Computed values

Na4O9Si3Sr [R32] was studied in DFT (r2SCAN), where its ρ equals 3.08 g/cm3.

B2 PdAl [Pm-3m] was studied in OFR2, where its unit-cell edge length a equals 3.042 Å. As measured, it has a = 3.043 Å (CsCl type, high-temperature modification, X-ray diffraction).

the magnesium cadmium zinc oxide Mg2CdZnO4 [P-4m2] (at 8 GPa) was studied in evGW0@r2SCAN, where its calculated smallest direct gap equals 3.645 eV.

Cl on S's site in ErCuS2 [Pnma] (site 4c at 0.3 0.25 0.26, in the growth that favours it most) was studied in r2SCAN with HSE06 band edges (remark: further charges may be stable), where its formation energy (charge +1, Fermi level at VBM) equals -0.44 eV, its formation energy (charge -1, Fermi level at VBM) equals 4.74 eV and its formation energy (charge -3, Fermi level at VBM) equals 10.95 eV.

Within DFT (r2SCAN), the gold indium antimonide Au5InSb [P4/mmm] is found to have a V/N of 20 Å³/atom.

the zinc indium sulfide Zn5In2S8 [I-4m2] was studied in DFT (r2SCAN) (remark: signs depend on the cell's orientation), where its d15 equals 3.3 pC/N and its d31 equals 1.7 pC/N.

Gd3InO6 [Cmc21] (at 600 K) was studied in DFT (r2SCAN), where its phonon thermal conductivity equals 2.3 W/mK, its isotopically pure lattice thermal conductivity equals 2.3 W/mK, its lattice thermal conductivity κ_L for 100 nm grains equals 1.8 W/mK, its phonon thermal diffusivity D_ph equals 0.83 mm²/s, its C_V equals 2.73 MJ/(m³ K) and its heat-capacity-weighted anharmonic linewidth-to-frequency ratio in percent equals 4.8.

the manganese niobium oxide MnNb2O6 [Pbcn] was studied in DFT (r2SCAN), where its compression modulus equals 147 GPa.

Within DFT (r2SCAN), Pd2CuAu4 intermetallic [C2/m] is found to have a 4d-projected local density of states at the Fermi level per eV per palladium atom of 0.28, a 3d-projected local density of states at the Fermi level per eV per copper atom of 0.10 and a 5d-projected local density of states at the Fermi level per eV per gold atom of 0.080.

Within r2SCAN+U, TlFe3(SO4)2(OH)6 [R-3m] is found to have a magnitude of the spin contribution to the iron magnetic moment in the presence of SOC of 4.04 μB and a total m_s (with SOC) of 5.00 μB per formula unit.

the yttrium palladium aluminum silicide Y3PdAl3Si2 [P-62m] was studied in DFT (r2SCAN), where its 4d-projected local density of states at the Fermi level per eV per yttrium atom equals 0.53, its 4d-projected local density of states at the Fermi level per eV per palladium atom equals 0.27, its 3p-projected local density of states at the Fermi level per eV per aluminum atom equals 0.25 and its 3p-projected local density of states at the Fermi level per eV per silicon atom equals 0.17.

A vacant In site in AsIn3P2 [Cc] (site 4a at 0.01 0.41 0.01, in the growth that favours it most) was studied in r2SCAN+rVV10 with HSE06 band edges, where its formation energy for E_F in the middle of the band gap equals 2.43 eV.

Within r2SCAN+rVV10, a Ru(0001)/rutile-type SnO2(110) stack is found to have an interface spacing of 1.72 Å.

BaAgZnGa2 intermetallic [I-4m2] was studied in DFT (r2SCAN), where its energy width ΔE of the hyperbolic window equals 0.00 eV and its interband ε_2 averaged over 800–2500 nm equals 31.

MnAg2Au6 intermetallic [C2/m] was studied in DFT (r2SCAN), where its rigidity modulus equals 30.8 GPa, its modulus of elasticity equals 85.8 GPa, its Poisson ratio (ν) equals 0.39, its ρ equals 15.6 g/cm3, its inverse volume compressibility equals 135 GPa and its universal anisotropy index A^U equals 0.91.

Mg2ZnAl3 intermetallic [R-3m] was studied in DFT (r2SCAN), where its color coordinate L* equals 92, its CIELAB a* equals 0.00, its CIE 1976 b* coordinate equals -2 and its CIELAB chroma equals 2.

Sr8PdBi5 [I-4] was studied in r2SCAN+rVV10, where its 4d-projected local density of states at the Fermi level per eV per strontium atom equals 0.27, its 4d-projected local density of states at the Fermi level per eV per palladium atom equals 0.12, its 6s-projected local density of states at the Fermi level per eV per bismuth atom equals 0.005 and its 6p-projected local density of states at the Fermi level per eV per bismuth atom equals 1.22.

Interstitial P diffusion in aluminum nitride AlN (wurtzite, 1- charge state) was studied in RPA+ on r2SCAN's orbitals (remark: this method missed its lab check), where its E_mig for diffusion in three dimensions equals 1.48 eV.

the niobium iridium gallium antimonide Nb2Ir2GaSb [I-42d] was studied in DFT (r2SCAN), where its energy above the ground-state hull equals 0.0 meV per atom, its E_coh equals 6.10 eV/atom, its ρ equals 11.12 g/cm3 and its E_form (SOC) equals -0.678 eV/atom.

Br7Rh3Te [P3m1] was studied in r2SCAN+rVV10, where its effective mass of electrons equals 1.00 m₀.

Mo2AlN [P63/mmc] (-1% biaxial strain in the (11-20) plane) was studied in DFT (r2SCAN), where its V/N equals 13 Å³/atom.

IrSbTe [Pca21] was studied in optB88-vdW, where its effective mass of electrons equals 0.67 m₀.

Within DFT (r2SCAN), Ca2RhIn3 intermetallic [P63/mmc] is found to have a rigidity modulus of 37.8 GPa, a modulus of elasticity of 95.2 GPa, a Poisson ratio (ν) of 0.26, a ρ of 6.27 g/cm3, an inverse volume compressibility of 65.2 GPa and a universal anisotropy index A^U of 0.16.

Within PET-MAD-S 1.6 (machine-learned potential), NaPS2 [C2/c] is found to have a wavenumber of the lowest-lying optical phonon at the Brillouin zone centre (negative if imaginary) of -100.8 cm^-1.